{"formula": "ordered BaZr₀.₂₅Ti₀.₇₅O₃", "sg": "I4mm, #107", "xc": "DFT (r2SCAN)", "K_0 [GPa]": 147}